Computed values

| formula | symmetry | case | functional | result |
|---|---|---|---|---|
| RaNbO3 | Pm-3m, cubic | - | r²SCAN | ρ_calc 8.56 g cm⁻³; energy relative to the most stable decomposition products -14 meV atom⁻¹; E_coh 6.30 eV/atom; total density of states (TDOS) at EF 0.26 per eV per atom |
| Cd2Sn3O8 | C2/m | - | PBEsol | cell volume per atom 13.6 Å³ per atom |
| Ta2NiTe5 | Cmcm, orthorhombic | - | r²SCAN+rVV10 | magnitude of e²qQ/h at the Ta site 778 MHz; max. NQR freq. (Ta) 167 MHz |
| Zn2Sn2Ge2P2BiAs | P1 | 2 + 2 superlattice | HISS | cell volume per atom 23.1 Å³ per atom |